DFT results

Ba3AgGa2 in Cmmm by DFT-r2SCAN => width of the hyperbolic region 0.00 eV, interband ε$_{2}$ averaged over 800–2500 nm 33
GdHIBr in P6$_{3}$mc by r2SCAN+rVV10 => nearest-neighbour Gd–H distance 2.28 Å, nearest-neighbour Gd–Br distance 2.96 Å, nearest-neighbour H–I distance 3.11 Å